With r2SCAN+rVV10, we obtain for RbMgMnTe$_{3}$ [P2$_{1}$/m, No. 11] a m$_{h}$ at 9° to [100] of 0.42 mₑ, a m$_{h}$* along b of 1.3 mₑ and a hole mass 9° off the ab-plane normal of 3.3 mₑ.

With DFT-r2SCAN, we obtain for Sr2Ti6O11N2 [Cm] a m$_{h}$* along b of 3.3 mₑ.